DFT results

Mn4SeTe3 (P-6m2) by PBEsol (remark: not the ground state) => unit cell volume 158.7 Å³, number of atoms in the cell 8
MnP-type platinum monogermanide by PBE => unit cell volume 134.9 Å³, number of atoms in the cell 8
Bi2CN2O2 (P-3m1, no. 164) by LDA => unit cell volume 104.8 Å³, number of atoms in the cell 7, volume per atom 14.98 Å³
WTiO4 (Pmmm) by PET-MAD-S 1.6 (machine-learned potential) => volume of the conventional unit cell (12 atoms) 130.1 Å³
rutile WO2 (P42/mnm) by PBEsol => cell volume (6 atoms) 65.55 Å³
Lu2O6ScY (R32, no. 155) by PW91 => cell volume (hexagonal axes) 418.5 Å³, number of atoms in the cell 30, volume per atom 13.95 Å³
Cd11CuHg12O24 (C2/m, no. 12) by r2SCANh => unit cell volume (Z = 2) 1475 Å³, volume per atom 15.36 Å³
HfZn2Zr3 (P4mm, no. 99) by LDA => unit cell volume 112.4 Å³, number of atoms in the cell 6, volume per atom 18.74 Å³